When Sn3Se2Te4 [P-3m1] is calculated with HSEsol+SOC, the N(E) within ~0.2 eV of EF is 0.476 states/eV per atom.

When LaRuBiO6 [P312] is calculated with PBEsol+DMFT, the largest long-lived d-shell local moment in the paramagnetic state is 1.515 μ_B and the maximum equal-time d-shell moment is 2.098 μ_B.

We ran r²SCAN+U on PbCu6MnW8O32 [P1] and found that its net magnetization is 0.00 μB per atom.

When NbNi2Zn [P4/mmm] is calculated with r2SCAN meta-GGA, the absolute value of the nuclear quadrupole coupling constant of nickel is 2.57 MHz, the maximum nickel nuclear quadrupole resonance (NQR) frequency is 1.28 MHz, the Zn-site Vzz is -0.22 ×10²¹ V/m², the EFG asymmetry (Zn) is 0.00, the absolute value of the nuclear quadrupole coupling constant of zinc is 0.644 MHz and the maximum zinc nuclear quadrupole resonance (NQR) frequency is 0.193 MHz.

When the Mg-Mg pair (Mg_Si–Mg_Si) in α-quartz silica [P3_221] is calculated with HSE06 hybrid DFT (remark: Mg_Si–Mg_Si(-4) may not be converged; Mg_Si–Mg_Si can rearrange into a lower defect), the total spin moment for q = -4 is 0 μ_B.

When Pb-terminated tetragonal perovskite-structured PbTiO3(100) with a Li(110) overlayer is calculated with r²SCAN+rVV10, the interfacial separation is 2.41 angstrom.

When 1T-VS2 [P-3m1] is calculated with r²SCAN+rVV10, the atomic volume is 17.6 Å3/atom.

When β-Al1.5Ga0.5O3/β-Al0.75Ga1.25O3 on β-Al0.25Ga1.75O3(010) is calculated with a dielectric-dependent hybrid + SOC, the conduction-band edge of β-Al0.75Ga1.25O3 above that of β-Al1.5Ga0.5O3 is -0.708 eV, the calculated band gap of β-Al1.5Ga0.5O3 is 6.705 eV and the calculated band gap of β-Al0.75Ga1.25O3 is 5.848 eV.

When K3Sc2RhO6 [C2/m] is calculated with r²SCAN shifted to the HSE06 gap, the direct optical absorption onset E_onset at 1 μm⁻¹ is 4.04 eV, the calculated offset of the absorption onset above the band gap is 0.11 eV, the direct optical absorption onset E_onset at 10 μm⁻¹ is 4.14 eV, the 589 nm absorption coefficient due to k-conserving transitions is 0.00 per μm and the limiting efficiency of a 0.5-micrometre-thick solar cell based on the direct absorption spectrum is 0.0 %.

When Sr6As3ICl2 [C2/m] is calculated with GGA-PBEsol (remark: doubtful), the CBM effective mass is 0.42 mₑ.

When Bi2ZnO4 [C2/m] is calculated with r2SCAN meta-GGA, the Bi-site Vzz is -61.4 ×10²¹ V/m², the EFG asymmetry (Bi) is 0.36, the absolute value of the nuclear quadrupole coupling constant of bismuth is 626 MHz, the maximum bismuth nuclear quadrupole resonance (NQR) frequency is 103 MHz, the Zn-site Vzz is -9.36 ×10²¹ V/m² and the EFG asymmetry (Zn) is 0.49.

When V3AsN [Cmcm] is calculated with r2SCAN meta-GGA, the bulk modulus K is 159 GPa.

When HfCo2Ga5 [I4/mmm] is calculated with r2SCAN meta-GGA, the bulk modulus K is 132 GPa.

We ran DFT-LDA on ScInGa2N4 [P3m1] (at 3 gigapascals) and found that its calculated smallest valence-to-conduction band gap at the same k-point is 1.179 eV.

We ran r2SCAN meta-GGA on NaCa2Al2(PO4)2(OH)F4·2H2O [P21/m] and found that its stiffness coefficient c11 is 126 GPa, its stiffness coefficient c12 is 44.3 GPa, its stiffness coefficient c13 is 50.5 GPa, its stiffness coefficient c22 is 164 GPa, its stiffness coefficient c23 is 53.4 GPa and its stiffness coefficient c33 is 167 GPa.

We ran r2SCAN meta-GGA on SrMg3Zn2 [P6/mmm] and found that its calculated band gap Eg is 0.00 eV.

When SrCaTi2N4 [P4mm] is calculated with r2SCAN meta-GGA, the stiffness coefficient c11 is 187 GPa, the stiffness coefficient c12 is 172 GPa, the stiffness coefficient c13 is 79.4 GPa, the stiffness coefficient c33 is 210 GPa, the stiffness coefficient c44 is 53.1 GPa and the stiffness coefficient c66 is 131 GPa.

When Bi2Sn2Te5 [P-3m1] is calculated with r²SCAN+rVV10, the dNN(Bi–Te) is 3.06 angstrom and the dNN(Sn–Te) is 3.14 angstrom.

When P4/mmm FePt(001) on F-43m AlP(100) is calculated with r²SCAN+rVV10, the minimum atom–atom distance between film and substrate is 2.38 angstrom and the interface dipole is 0.261 eV.

We ran HSE06 hybrid DFT on NaCaMnH6 [F-43m] and found that its calculated band gap Eg is 2.68 eV.

When melt-quenched amorphous Si0.64B0.29Al0.07O0.496N0.882 is calculated with r²SCAN+rVV10 (remark: a learned potential made the glass), the P-wave velocity VP is 8.58 km s⁻¹ and the transverse sound velocity is 4.99 km s⁻¹.

We ran r2SCAN meta-GGA on Zr2FeSi2 [C2/m] and found that its site magnetic moment (max.) is 1.89 μ_B, its saturation magnetic polarisation Js is 0.00 T, its magnitude of the spin polarization at the Fermi level is 0.00 % and its E(lowest non-FM order) − E(FM) is -73 meV per magnetic atom.

We ran r²SCAN+rVV10 on Pb3Bi2Po2S4 [R-3m] and found that its E_above_hull is 2 meV atom⁻¹, its cohesive energy is 3.36 eV atom⁻¹, its density ρ is 8.18 g/cm^3 and its DFT+SOC formation energy is -0.369 eV atom⁻¹.

We ran PBEsol + SOC on Pd5Au2In [I4/mmm] and found that its plasma frequency ωp is 3.8 eV, its root mean square electron velocity on the Fermi surface is 0.41 ×10⁶ m/s, its N(EF) for both spins is 0.50 per eV per atom, its EPC constant λ is 0.14, its λtr is 0.12 and its median phonon energy weighted by α_tr²F(ω)/ω is 13 meV.

We ran r²SCAN+rVV10 on the (013) surface of ZnIn3AsTe4 [P1] (ending in Te over ZnIn2AsTe, from the bulk band edges) and found that its surface electron affinity (EA) is 4.30 eV.

When K vacancy in KAg5S3 [P-62c] (site 2a at 0 0 0, in the growth that favours it most) is calculated with r²SCAN with HSE06 band edges, the defect formation energy at the valence band maximum (q = 0) is 0.96 eV and the defect formation energy at the valence band maximum (q = -1) is 1.10 eV.

We ran r²SCAN+rVV10 on Ta2Te [P4/nmm] and found that its Ta–Ta nearest-neighbor distance is 2.88 angstrom and its dNN(Ta–Te) is 2.88 angstrom.

We ran r2SCAN meta-GGA on NbW2Mo3 [Imma] and found that its ωp is 7.03 eV, its vF,rms is 8.27 ×10⁵ m/s, its electrical resistivity times electron MFP is 8.73 ×10⁻¹⁶ Ω m², its minimum plasma frequency is 6.97 eV, its ħω_p (max) is 7.09 eV and its product of resistivity and electron mean free path along the most favourable axis is 8.57 ×10⁻¹⁶ Ω m².

We ran r²SCAN+rVV10 with HSE06 band edges on BaMgF4(010)/ScAlN2(010) [wurtzite (10-10)] and found that its valence-band edge of BaMgF4 above that of ScAlN2 is -5.63 eV and its conduction-band edge of BaMgF4 above that of ScAlN2 is -0.38 eV.

When Ba2Pt2GaSn3 [Cm] is calculated with r2SCAN meta-GGA, the enthalpy of formation is -0.81 eV atom⁻¹.

We ran MACE-MPA-0 (machine-learned potential) on Sb4AlNAs4 [I-4] (remark: doubtful: it relaxed to a cell whose proportions differ from the given one's by over 8%) and found that its wavenumber of the lowest-lying optical phonon at the Brillouin zone centre (negative if imaginary) is 20.18 cm-1.

We ran r²SCAN + SOC on CB electrons in chalcopyrite lithium indium diselenide and found that its S (900 K, doping 1e+18 cm⁻³) is -467 μV K⁻¹, its S (900 K, doping 1e+19 cm⁻³) is -274 μV K⁻¹ and its S (900 K, doping 1e+20 cm⁻³) is -112 μV K⁻¹.